DFT results

## tetragonal PtSe (P42/mmc)
r²SCAN, harmonic results
ω_upper/ω_lower of the lowest phonon gap (r2SCAN, 1 if none): 1.09
r2SCAN ZPE: 31.6 meV per atom
harmonic vibrational entropy at 298 K from r2SCAN: 69.2 J/(mol K)

## orthorhombic Ni3V2B2 (Cmmm)
r2SCAN results
energy above the ground-state hull: 82 meV per atom
atomisation energy per atom: 5.55 eV atom⁻¹
DOS at the Fermi level: 0.78 per eV per atom
γ_band: 12.81 mJ/(mol K²)
theoretical density: 7.37 g cm⁻³

## RhIrGa2 (P4/mmm)
r2SCAN results
energy above the ground-state hull: 4 meV per atom
atomisation energy per atom: 5.14 eV atom⁻¹
DOS at the Fermi level: 0.43 per eV per atom
γ_band: 4.04 mJ/(mol K²)
theoretical density: 13.16 g cm⁻³
DFT+SOC formation energy: -0.565 eV atom⁻¹

## CaTi8S16 (P-3m1)
r²SCAN+rVV10 results
energy above the ground-state hull: 0.0 meV per atom
atomisation energy per atom: 5.26 eV atom⁻¹
DOS at the Fermi level: 0.43 per eV per atom
γ_band: 25.2 mJ/(mol K²)
theoretical density: 3.08 g cm⁻³

## orthorhombic W14TaTi (Cmmm)
r2SCAN results
energy above the ground-state hull: 10 meV per atom
atomisation energy per atom: 7.82 eV atom⁻¹
DOS at the Fermi level: 0.34 per eV per atom
γ_band: 13.0 mJ/(mol K²)
theoretical density: 18.21 g cm⁻³
DFT+SOC formation energy: -0.049 eV atom⁻¹

## tetragonal Pt4Co (110) surface (I4/m), 12.9 Å thin film
PBEsol+DMFT results
electronic specific heat coefficient: 72.20 mJ/(mol K²)

## trigonal AgNb2Te4 (P3m1)
PBEsol+DMFT results
electronic specific heat coefficient: 11.508 mJ/(mol K²)

## a-SiBN (atomic ratio Si:B:N = 22:42:36, 2.821 g/cc)
r²SCAN+rVV10 results
remark: a learned potential made the glass
phonon entropy at 300 K: 1.105 k_B per atom
vibrational zero-point energy: 121 meV per atom

## monoclinic Ga2Zn8Pt (C2/m)
r2SCAN results
energy above the ground-state hull: 77 meV per atom
atomisation energy per atom: 2.21 eV atom⁻¹
DOS at the Fermi level: 0.24 per eV per atom
γ_band: 6.2 mJ/(mol K²)
theoretical density: 8.19 g cm⁻³
DFT+SOC formation energy: -0.099 eV atom⁻¹

## orthorhombic Pt2Pd3Ni3 (Immm)
r2SCAN results
energy above the ground-state hull: 68 meV per atom
atomisation energy per atom: 4.71 eV atom⁻¹
DOS at the Fermi level: 1.23 per eV per atom
γ_band: 23.28 mJ/(mol K²)
theoretical density: 13.5 g cm⁻³
DFT+SOC formation energy: -0.007 eV atom⁻¹

## orthorhombic Al5Ag5Sr2 (Pmmm)
r²SCAN, harmonic, at constant volume results
constant-volume heat capacity at 298 K (r2SCAN, harmonic approximation): 284 J/(mol K)

## Au8Al3 with 10 of 32 Au atoms replaced by Cu and 4 of 12 Al atoms by Pb
r2SCAN results
remark: it fails the test of stability
ΔV/V on formation from the elements: 1.50 %
formation energy: -0.1635 eV/atom
E_hull (compound itself excluded from the hull): 0.0349 eV/atom

## hexagonal NiGdP (P63/mmc)
r2SCAN results
energy above the ground-state hull: 0.0 meV per atom
atomisation energy per atom: 5.31 eV atom⁻¹
DOS at the Fermi level: 0.37 per eV per atom
γ_band: 2.58 mJ/(mol K²)
theoretical density: 7.92 g cm⁻³

## tetragonal MgCu2GeTe4 (I-42m)
r²SCAN+rVV10 results
vib. entropy (50 K): 54.4 J/(mol K)
vib. entropy (100 K): 131.2 J/(mol K)
vib. entropy (200 K): 245.6 J/(mol K)
vib. entropy (298 K): 320.0 J/(mol K)
vib. entropy (600 K): 456.0 J/(mol K)
vib. entropy (1000 K): 556.8 J/(mol K)

## PdAgO2 (Pmmm), +2% biaxial strain in the (001) plane, other dimensions held
PBEsol+DMFT results
electronic specific heat coefficient: 4.328 mJ/(mol K²)

## triclinic Sr3O6S (P-1)
PET-MAD, harmonic, at constant volume, on a structure that the potential relaxed and DFT didn't results
harmonic phonon heat capacity at 298 K calculated with a machine-learned potential: 191 J/(mol K)